Computed values

Q: What does r2SCAN give for Mg2MnPt9 (space group P4/mmm)?
A: The absolute local spin moment on Mn including SOC is 4.03 μB and the total spin moment (SOC included) is 4.03 μB per formula unit.

Task: estimate the r2SCAN result for CoPt6Al (space group No. 123).
Answer: absolute local spin moment on Co including SOC 2.41 μB and total spin moment (SOC included) 3.72 μB per formula unit

Q: What does r2SCAN+rVV10 give for CsCuCrTe2Se (space group No. 11)?
A: The absolute local spin moment on Cr including SOC is 2.97 μB and the total spin moment (SOC included) is 2.74 μB per formula unit.

Q: What does r2SCAN give for Hf3FeC (space group No. 63)?
A: The absolute local spin moment on Fe including SOC is 2.36 μB.

Task: estimate the r2SCAN+U result for Ra2CrPaO6 (space group No. 225).
Answer: absolute local spin moment on Cr including SOC 2.48 μB

Q: What does r2SCAN+U give for BiCrHfO6 (space group No. 102)?
A: The absolute local spin moment on Cr including SOC is 2.41 μB.

Task: estimate the r2SCAN result for Pu2O2(CN2) (space group No. 164).
Answer: absolute local spin moment on Pu including SOC 4.18 μB

Task: estimate the r2SCAN+U result for Ag2CuNpO6 (space group No. 12).
Answer: absolute local spin moment on Cu including SOC 0.26 μB

Q: What does r2SCAN+rVV10 give for Pb5AuCl12 (space group No. 12)?
A: The absolute local spin moment on Au including SOC is 0.44 μB.

Task: estimate the r2SCAN+U+rVV10 result for Co5(TeO3)4Cl2 (space group No. 15).
Answer: absolute local spin moment on Co including SOC 2.57 μB

Task: estimate the r2SCAN+U result for Cs2PuB2O7 (space group No. 15).
Answer: absolute local spin moment on Pu including SOC 1.60 μB and total spin moment (SOC included) 1.89 μB per formula unit

Q: What does r2SCAN+rVV10 give for Cs3Pu2Cl7 (space group No. 139)?
A: The absolute local spin moment on Pu including SOC is 5.14 μB and the total spin moment (SOC included) is 11.72 μB per formula unit.

Q: What does r2SCAN+U+rVV10 give for CsScVI6 (space group No. 149)?
A: The absolute local spin moment on V including SOC is 2.69 μB and the total spin moment (SOC included) is 3.00 μB per formula unit.

Q: What does r2SCAN give for MgAuF6 (space group No. 15)?
A: The absolute local spin moment on Au including SOC is 0.41 μB.

Q: What does r2SCAN+rVV10 give for CuH3IO6·H2O (space group P212121)?
A: The absolute local spin moment on Cu including SOC is 0.67 μB.

Task: estimate the r2SCAN+rVV10 result for TiVBi (space group No. 139).
Answer: absolute local spin moment on Ti including SOC 0.48 μB and absolute local spin moment on V including SOC 1.48 μB

Task: estimate the r2SCAN+rVV10 result for NpOBr (space group No. 166).
Answer: absolute local spin moment on Np including SOC 3.15 μB

Task: estimate the r2SCAN+U+rVV10 result for K2TlCuBr5 (space group No. 36).
Answer: absolute local spin moment on Tl including SOC 0.19 μB

Task: estimate the r2SCAN result for Ni2PtIn (space group No. 123).
Answer: absolute local spin moment on Ni including SOC 0.50 μB and total spin moment (SOC included) 0.94 μB per formula unit

Task: estimate the r2SCAN result for Ta2Cr4Zn3N3 (space group No. 15).
Answer: absolute local spin moment on Ta including SOC 0.26 μB and absolute local spin moment on Cr including SOC 1.76 μB

Task: estimate the r2SCAN result for Sr2CrPt4Ge3 (space group P-4m2).
Answer: absolute local spin moment on Cr including SOC 3.32 μB

Task: estimate the r2SCAN result for RaZnAm2S5 (space group No. 140).
Answer: absolute local spin moment on Am including SOC 5.68 μB, absolute local spin moment on S including SOC 0.08 μB and total spin moment (SOC included) 11.69 μB per formula unit

Q: What does r2SCAN give for Ce3Tl (space group Pm-3m)?
A: The absolute local spin moment on Ce including SOC is 1.38 μB and the total spin moment (SOC included) is 4.91 μB per formula unit.

Q: What does r2SCAN+rVV10 give for K3PaU2Te6 (space group No. 12)?
A: The absolute local spin moment on Pa including SOC is 1.29 μB and the absolute local spin moment on U including SOC is 2.64 μB.

Task: estimate the r2SCAN result for Ti2CrIr (space group No. 123).
Answer: absolute local spin moment on Ti including SOC 0.36 μB, absolute local spin moment on Cr including SOC 1.62 μB and total spin moment (SOC included) 0.87 μB per formula unit

Q: What does r2SCAN+rVV10 give for Hg4MnTe5 (space group I-4)?
A: The absolute local spin moment on Mn including SOC is 4.33 μB.

Q: What does r2SCAN give for Cr2Rh6Pt (space group No. 12)?
A: The absolute local spin moment on Cr including SOC is 2.73 μB.

Task: estimate the r2SCAN+U result for CaNpO4 (space group No. 12).
Answer: absolute local spin moment on Np including SOC 0.90 μB and total spin moment (SOC included) 0.93 μB per formula unit

Task: estimate the r2SCAN+U result for Sr2PuHfO6 (space group No. 12).
Answer: absolute local spin moment on Pu including SOC 3.38 μB and total spin moment (SOC included) 3.84 μB per formula unit

Q: What does r2SCAN give for Hf3FeGa3 (space group No. 12)?
A: The absolute local spin moment on Fe including SOC is 2.46 μB.

Task: estimate the r2SCAN+rVV10 result for FrCuCrTe3 (space group No. 11).
Answer: absolute local spin moment on Cr including SOC 3.09 μB and total spin moment (SOC included) 2.70 μB per formula unit

Task: estimate the r2SCAN+rVV10 result for TcI2F2 (space group No. 71).
Answer: absolute local spin moment on Tc including SOC 1.31 μB